ilmenite-type NbLiO₃ [R3̄, #148], Mg_Li defect, defect formation energy minimized over growth conditions / r2SCAN with HSE06 band edges (remark: further charges may be stable) / ΔEf(q = +1) with the Fermi energy at the VBM: -3.11 eV
orthorhombic ordered Mg₀.₇₅Hg₀.₂₅S [Pmn2₁, #31], Hᵢ defect, defect formation energy minimized over growth conditions / r2SCAN with HSE06 band edges / ΔEf(q = +1) with the Fermi energy at the VBM: -0.47 eV / ΔEf(q = -1) with the Fermi energy at the VBM: 4.67 eV
tetragonal In₃Ru [P4₂/mnm, #136], biaxial ε∥ = +2%, (110) plane / DFT-HSE06 / calculated Eg^dir: 0.922 eV / E(ε) − E(0): 9.016 meV per atom / average in-plane stress (tensile positive): 3.460 GPa
cubic Pt₂Cm₂O₇ [Fd3̄m, #227] / DFT-HSE06 / calculated minimum vertical gap between the valence and conduction bands: 2.88 eV / calculated band gap including spin-orbit coupling: 2.24 eV